Li-Ba-Bi compound Li7BaBi (P3m1); DFT (PBEsol); magnetic moment per formula unit 0.00 μB
tricobalt tetrasulfide (Co3S4) (C2/m); r2SCAN meta-GGA; magnetic moment 0.00 μB per formula unit
thorium monotelluride (ThTe) (Fm-3m); r²SCAN+rVV10; net magnetic moment 0.00 μB/formula unit
NbGeH (P-6m2); r2SCAN meta-GGA; total magnetic moment per formula unit 0.00 μB
Mn3NCl3 (Pm-3m); PW91+U (remark: another spin order may be lower); total magnetic moment 15.00 μB per formula unit
TiTaTe4 (P2/m); r²SCAN+rVV10; net moment 0.00 μB per formula unit
cupric oxide (CuO) (P4_2/mmc); r2SCAN meta-GGA; magnetic moment 0.00 μB/formula unit
Nb9Co4Ge (niobium cobalt germanide) (I4/mcm); r2SCAN meta-GGA (remark: the magnetic order is undecided); magnetic moment 0.00 μB/formula unit
Zr-Rh-Ni compound Zr2Rh3Ni3 (Pmmm); BEEF-vdW; magnetic moment per formula unit 1.22 μB
MnRuFeAl (F-43m); PBEsol+SOC (remark: not the ground state); total spin moment 2.04 μB/formula unit
Pt-Co-Al compound PtCo3Al4 (Im-3m); r2SCAN meta-GGA (remark: another spin order may be lower); total spin moment per formula unit 1.91 μB
copper zinc silicon selenide (Cu2ZnSiSe4) (I-4); r²SCAN+rVV10; magnetic moment per formula unit 0.00 μB
MgMn2(BO3)2 (R3); r²SCAN+U; net moment 0.00 μB per formula unit
Y2HgO4 (yttrium mercury oxide) (C2/m); r2SCAN meta-GGA; net moment per formula unit 0.00 μB
PbPtS3 (lead platinum sulfide) (Pnma); r²SCAN+rVV10; total magnetic moment 0.00 μB/formula unit
Ta2CuB2 (Cmmm); r2SCAN meta-GGA; total magnetic moment per formula unit 0.00 μB
PtNO2F6 (Cmmm); MN15-L; total spin moment per formula unit 1.0 μB
YSi3O (P-3m1); r²SCAN+rVV10; magnetic moment 0.00 μB/formula unit
CaLuIr3Al (P-6m2); r2SCAN meta-GGA; net moment 0.00 μB per formula unit
calcium monocarbide (CaC) (Cmcm); r2SCAN meta-GGA; magnetic moment 0.00 μB per formula unit
La12Co5Ni (C2/m); r²SCAN+rVV10; magnetic moment 1.31 μB per formula unit
CsMg4Al8P3Te12 (I-4); r2SCAN meta-GGA; total magnetic moment 0.00 μB per formula unit
Hf-Cr-Mn compound Hf5CrMn6 (Immm); DFT (PBEsol) (remark: doubtful; another spin order may be lower); total magnetic moment 2.54 μB/formula unit
UIr2 (Fd-3m); DFT-LDA; total spin moment 0.77 μB/formula unit
Na2(OH)2·3H2O (Cm); r²SCAN+rVV10; total magnetic moment 0.00 μB per formula unit
CaMn2O5 (Pmmn); PBEsol+U; magnetic moment 0.00 μB/formula unit
Co-Pd-Ni compound Co5Pd4Ni (P3m1); OFR2 (remark: another spin order may be lower); total spin moment 11.12 μB per formula unit
Ta3Re2CoSi3 (tantalum rhenium cobalt silicide) (P-62m); r2SCAN meta-GGA (remark: the magnetic order is undecided); total magnetic moment per formula unit 0.00 μB
MgSnVCl6 (P-31c); r²SCAN+U; total magnetic moment 0.00 μB per formula unit
VW3S4Te4 (P3m1); DFT (PBEsol) (remark: another spin order may be lower); net moment 0.61 μB/formula unit
PdHf2Te2 (palladium hafnium telluride) (I4/mmm); r2SCAN meta-GGA; net magnetic moment per formula unit 0.00 μB
nickel tantalate (NiTa2O6) (P4_2/mnm); r²SCAN+U; magnetic moment 0.00 μB per formula unit